monoclinic Cs$_{3}$Ca$_{2}$PaO$_{6}$ (C2/m, #12)
functional: DFT-r2SCAN
m$_{e}$*[100]: 0.43 m0
electron m* (∥ b): 0.48 m0
conduction-band effective mass normal to the (001) plane: 4.0 m0

monoclinic Cs$_{2}$PbTeSe (P2$_{1}$/m, #11)
functional: r²SCAN+rVV10
electron m* (∥ b): 0.17 m0
effective electron mass at 15° to the c direction: 2.7 m0
effective mass of electrons at an angle of 15° to the normal of the (100) plane: 5.2 m0

Co2Fe3P6TeO24 (P1)
functional: r²SCAN+U
m$_{e}$* (3° from [1$\bar{1}$0]): 2.0 m0
m$_{e}$* (22° from [11$\bar{1}$]): 2.1 m0
m$_{e}$* (13° from [111]): 2.4 m0

CH5MnO4P (Pnma)
functional: r²SCAN+rVV10
electron m* (∥ b): 0.51 m0
electron effective mass along the c axis: 0.52 m0
m$_{e}$*[100]: 0.58 m0

Ag8GeTe6 (Pmn21)
functional: r²SCAN+rVV10
m$_{e}$*[100]: 0.29 m0
electron m* (∥ b): 0.34 m0
electron effective mass along the c axis: 0.42 m0

rhombohedral SrZn$_{3}$(CO$_{3}$)$_{4}$ (R32, #155)
functional: DFT-r2SCAN
electron eff. mass (ab plane): 0.82 m0
electron effective mass along the c axis: 2.1 m0

orthorhombic C$_{2}$H$_{7}$N$_{4}$NaO$_{2}$ (Pnma, #62)
functional: r²SCAN+rVV10
electron m* (∥ b): 3.4 m0
electron effective mass along the c axis: 7.9 m0
m$_{e}$*[100]: 14 m0

Ca2LaTaO6 (Pc)
functional: DFT-r2SCAN
electron m* (∥ b): 1.4 m0
conduction-band effective mass normal to the (001) plane: 1.9 m0
m$_{e}$*[100]: 2.4 m0